Q: What does WC give for HfTiN$_2$ in P-6m2 (remark: another spin order may be lower)?
A: The magnetic moment is 0.65 μB per formula unit.

Q: What does LDA give for LaNiGaGe in Cmcm?
A: The magnetic moment is 0.00 μB per formula unit.

Task: estimate the r²SCAN+rVV10 result for GdHI$_2$ in P6$_3$/mmc.
Answer: magnetic moment 0.00 μB per formula unit

Task: estimate the HSE06 result for Pb$_3$SnRu$_2$O$_9$ in P4/mmm (remark: another spin order may be lower).
Answer: magnetic moment 4.00 μB per formula unit

Q: What does r²SCAN give for TiTaO$_4$ in Cmmm?
A: The magnetic moment is 0.79 μB per formula unit.

Q: What does r²SCAN give for NaPt$_6$Zn$_5$ in I4/mmm?
A: The magnetic moment is 0.00 μB per formula unit.

Task: estimate the PBEsol result for Cu$_2$MnGeS$_4$ in I-4.
Answer: magnetic moment 0.00 μB per formula unit

Task: estimate the r²SCAN result for Be$_2$CON$_2$ in Pmc2$_1$.
Answer: magnetic moment 0.00 μB per formula unit

Task: estimate the r²SCAN+rVV10 result for Na2PuHf2Se6 in C2/m.
Answer: magnetic moment 0.00 μB per formula unit

Q: What does r²SCAN+rVV10 give for LiSbBr$_4$ in Pnna?
A: The magnetic moment is 0.00 μB per formula unit.

Q: What does r²SCAN give for LiBePO4 in R3?
A: The magnetic moment is 0.00 μB per formula unit.

Q: What does WC give for RhCo$_4$ in R-3m (remark: another spin order may be lower)?
A: The magnetic moment is 7.16 μB per formula unit.